| Crystal | Method | Softest optical mode frequency at q = 0 (negative if unstable) [1/cm] |
|---|---|---|
| rhombohedral graphite (carbon) | r2SCAN+rVV10 | 877.3 |